formula  space group  theory  remark  result
monoclinic WHfO4  C2/m  the RPA on formation and cohesion (on r2SCAN's orbitals)  -  formation energy by the RPA -2.75 eV per atom; cohesive energy by the RPA 6.85 eV per atom
hexagonal Pt2Te  P6_3/mmc  the RPA on formation and cohesion (on r2SCAN's orbitals)  -  formation energy by the RPA -0.15 eV per atom; cohesive energy by the RPA 4.61 eV per atom
orthorhombic BiSnLa  Cmcm  the RPA on formation and cohesion (on r2SCAN's orbitals)  from white Sn  formation energy by the RPA -0.83 eV per atom
tetragonal PbCaTe2  P4/mmm  the RPA on formation and cohesion (on r2SCAN's orbitals)  -  formation energy by the RPA -1.16 eV per atom; cohesive energy by the RPA 3.41 eV per atom